compound	space group	method	result
Ti₄O₃N	Pm3̄m, cubic	DFT-r2SCAN	cell volume V (8 atoms) 77.44 Å³
intermetallic AgSn₂Bi₃	Cc, monoclinic	HISS	unit cell volume 880.3 Å³; number of formula units Z 4
TlRbGeOS₂	C2/m, monoclinic	r2SCAN+rVV10	volume of the unit cell 615.6 Å³; number of formula units Z 4
Zn₂Pd₂La₄BC	I4/mmm, tetragonal	PET-MAD-S 1.6 (machine-learned potential)	volume of the unit cell 463.0 Å³; number of formula units Z 2; volume per atom 23.15 Å³
palladium platinum germanide (PdPtGe)	P4/nmm, tetragonal	r2SCAN+SOC	cell volume V 95.18 Å³; number of formula units Z 2
copper chromium sulfide (Cu₂CrS₄)	P4̄2m, tetragonal	DFT (LDA)	conventional cell volume (Z = 1) 129.5 Å³; volume per atom 18.50 Å³
SrSnO2	P4mm	rVV10	cell volume (Z = 1) 71.01 Å³
scandium iron carbide (ScFeC₂)	P4/nmm, tetragonal	DFT-r2SCAN	unit-cell volume (Z = 2) 82.96 Å³
Na4CrSeBr3	P4/nmm	DFT-r2SCAN	unit cell volume (18 atoms) 439.7 Å³; volume per atom 24.43 Å³
LiGaS2	Pna21	DFT-PBEsol	unit-cell volume 322.7 Å³; number of atoms in the cell 16
SrInAlS4	P4/nbm	DFT-PBEsol	volume of the conventional unit cell (14 atoms) 344.3 Å³
Be₄Te₃Se	P4̄m2, tetragonal	DFT-r2SCAN	unit cell volume 169.8 Å³; number of formula units Z 1
hafnium zirconium carbide (Hf₅ZrC₅)	Cm, monoclinic	DFT-r2SCAN	unit cell volume 302.7 Å³; number of atoms in the cell 22; volume per atom 13.76 Å³
AgLiI₂O₆	P3, trigonal	MACE-MPA-0 (machine-learned potential)	unit cell volume (10 atoms) 163.7 Å³
AsSeI	P2₁/c, monoclinic	DFT-r2SCAN	volume of the conventional unit cell 394.9 Å³; number of atoms in the cell 12
cobalt iodide (CoI₂)	P4₂/nmc, tetragonal	r2SCAN+rVV10	volume of the unit cell (6 atoms) 207.1 Å³; volume per atom 34.51 Å³
lutetium scandium nitride (LuSc₃N₄)	P4̄3m, cubic	PET-MAD-S 1.6+D3(BJ) (machine-learned potential)	volume of the conventional unit cell (Z = 1) 117.9 Å³
thallium lead telluride (Tl₂PbTe₂)	R3̄m, rhombohedral	r2SCAN+rVV10	cell volume (hexagonal axes, 15 atoms) 524.1 Å³; volume per atom 34.94 Å³
ZnMgGeSb₂	P6̄m2, hexagonal	MACE-MPA-0 (machine-learned potential)	cell volume V (Z = 2) 271.9 Å³
WOs₄Mn₃Ba₈O₂₄	R3̄m, rhombohedral	r2SCAN+U	cell volume (hexagonal axes) 1626 Å³; number of atoms in the cell 120; volume per atom 13.55 Å³
intermetallic Mo₂Pd₆Ag	P6̄m2, hexagonal	DFT-r2SCAN	unit cell volume (Z = 1) 138.7 Å³
Zn₃Mg₉GeSe₁₃	R3, rhombohedral	DFT-r2SCAN	unit-cell volume (hexagonal axes) 2013 Å³; number of formula units Z 3
Hg₁₆Ag₈GdB₇Se₃₂	P4̄, tetragonal	r2SCAN+rVV10	unit cell volume (64 atoms) 1558 Å³
intermetallic Y₂NiAg	Amm2, orthorhombic	MACE-MPA-0 (machine-learned potential)	unit cell volume (Z = 2) 181.8 Å³; volume per atom 22.72 Å³